Calculated properties

ziesite (copper divanadate), (0 0 1) slab, Cu-terminated, with O beneath | r2SCAN meta-GGA | local magnetic moment of the topmost Cu atoms: 0.58 μ_B
rubidium praseodymium selenide RbPrSe₂ in R3̄m | r2SCAN+rVV10 and r2SCAN | electron Fröhlich coupling constant: 2.10 | electron polaron binding energy: 51 meV | polaron mass for electrons: 0.82 m_e | Fröhlich electron-phonon coupling parameter for holes: 2.35 | polaronic binding energy of a hole: 56 meV | hole polaron effective mass: 1.1 m_e
YLaPSe in R3m | r2SCAN+rVV10 (remark: metallic, and in good metals electrons carry most of the heat) | electronic thermal conductivity at 300 K from the Wiedemann–Franz law (r2SCAN): 36 W/(m K) | bulk-to-shear modulus ratio: 1.66 | compressional wave velocity: 5.18 km/s | transverse speed of sound: 2.99 km/s | Debye velocity: 3.32 km/s | characteristic Debye temperature Θ: 336 K | lower limit of lattice thermal conductivity: 0.72 W/(m K)
Re2O4Cl5 in P1 | r2SCAN+rVV10 shifted to the HSE06 gap | calculated absorption threshold measured from the band-gap energy: 0.60 eV | direct optical absorption onset E_onset at 10 μm⁻¹: 3.70 eV | optical absorption coefficient for vertical transitions at a wavelength of 589 nm: 0.00 per μm | ideal solar cell efficiency η (thickness L = 0.5 μm, direct absorption): 3.6 %
yttrium scandium nitride YScN₂ in I4₁/amd, (0 0 1) slab, film 11.6 angstroms in thickness | GGA-PBEsol | surface formation energy: 1.16 J m-2
AgMn₃C₄O₁₂ in R32 | r2SCAN+U | bulk resistivity times mean free path along the axis where the product is largest: 73.1 ×10⁻¹⁶ Ω m² | degree of transport spin polarisation: 100 %
strontium palladium tin arsenide Sr₂Pd₆SnAs in R3̄m | r2SCAN meta-GGA | density of states at the Fermi level with spin-orbit coupling: 0.40 per eV per atom
cesium cerium praseodymium selenide Cs₂CePr₂Se₆ in C2/m | r2SCAN+rVV10 | NN Ce–Se separation: 2.86 angstrom | NN Pr–Se separation: 2.98 angstrom | NN Cs–Se separation: 3.61 angstrom
α-stannous sulfide | r2SCAN+D4 | magnetic moment: 0.00 μ_B/atom
gallium mononitride, fluorine incorporated on the nitrogen sublattice neighboring manganese incorporated on the gallium sublattice (F_N–Mn_Ga) | HSE06 hybrid DFT (remark: shallow levels aren't counted) | highest stable charge state: 2 e | lowest stable charge state: -1 e
intermetallic LaTiNi₂ in Amm2 | GAM | cell volume per atom: 18.5 Å3/atom
rubidium cerium yttrium oxide Rb₃CeY₂O₆ in C2/m | r2SCAN+U | per-atom electron population of the occupied Y(4d) states: 1.2 | occupied Y 4d band centre relative to the VBM: -4.47 eV | per-atom electron population of the occupied O(2p) states: 5.0 | occupied O 2p band centre relative to the VBM: -4.00 eV
KAgBe2F6 in C2/c | r2SCAN meta-GGA | m_e* along c: 0.76 m_e | electron effective mass along the b axis: 0.94 m_e | electron m* (∥ a): 0.97 m_e
potassium tantalum selenide KTaSe₃ in P6₃mc | r2SCAN+rVV10 | Ta-5d N(E_F) per eV per Ta atom: 0.095 | Se-4p N(E_F) per eV per Se atom: 0.16
Ba3Sn2O7 in I4/mmm | r2SCAN meta-GGA | effective mass of electrons in the (001) plane: 0.33 m_e | m_e* along c: 0.61 m_e
Th₄ScO₄S₅ in I4/mmm | r2SCAN+rVV10 | cell volume per atom: 18.3 Å3/atom